DFT results

NaHgPS4 (I-4) by hybrid DFT (HSE06) -> calculated energy gap 3.32 eV
SrPb2O2Cl2 (C2/m) by CAM-B3LYP -> calculated energy gap 6.18 eV
Ti2GeO (R3m) by r2SCAN+D3(BJ) -> calculated energy gap 0.00 eV
MgPtIn4(1 0 0) surface (I4/mcm), 6.9 Å slab by vdW-DF2 -> calculated energy gap 0.00 eV
Ba2BiSbO2Te3 (Cm) by TASK -> calculated energy gap 1.64 eV
Li3IrH6 (Pnma) by hybrid DFT (HSE06) -> calculated energy gap 4.17 eV
NaCeIn2Br6 (R3) by hybrid DFT (HSE06) -> calculated energy gap 4.14 eV
C18H48GeSi3Sn (R3) by hybrid DFT (HSE06) -> calculated energy gap 5.48 eV